Calculated properties

## Ge1 In2 N4 Zn1 in I$\bar{4}$2m, tetragonal
SevenNet-l3i5 (machine-learned potential) results
unit cell volume (16 atoms): 221.6 Å³

## Cs1 N1 Te2 Ti2 in P4/mmm, tetragonal
r²SCAN+rVV10 results
volume of the unit cell (Z = 1): 149.3 Å³

## MgZnF4 in Cmmm
SevenNet-l3i5 (machine-learned potential) results
unit cell volume: 141.2 Å³
number of formula units Z: 2
volume per atom: 11.77 Å³

## KZrO3 in C2/m
HSE06 results
volume of the unit cell (Z = 4): 289.1 Å³

## Cu1 Mo2 Ti1 in F$\bar{4}$3m, cubic
MS1 results
cell volume: 236.5 Å³
number of atoms in the cell: 16
volume per atom: 14.78 Å³

## Ac5 Ge3 in P6$_3$/mcm, hexagonal
r²SCAN+rVV10 results
unit cell volume (16 atoms): 548.0 Å³

## Cu1 Ga4 Rh3 in I4/mmm, tetragonal
r²SCAN results
unit cell volume (16 atoms): 217.6 Å³

## hcp Ir in P63/mmc
PET-OMAD-S (machine-learned potential) results
volume of the conventional unit cell (2 atoms): 28.08 Å³
volume per atom: 14.04 Å³

## Hf1 Ni2 Rh5 in I4/mmm, tetragonal
GGA-PBEsol results
volume of the conventional unit cell (Z = 2): 216.6 Å³

## Ca6 Mo1 O12 Te1 in R$\bar{3}$, rhombohedral
r²SCAN results
unit-cell volume (hexagonal axes, 60 atoms): 835.2 Å³

## Cl1 Fe1 O2 in C2/m, monoclinic
r²SCAN results
unit cell volume (16 atoms): 206.3 Å³

## Cd1 Cu2 Ge1 S3 Se1 in Cm, monoclinic
r²SCAN results
volume of the unit cell: 328.8 Å³
number of formula units Z: 2
volume per atom: 20.55 Å³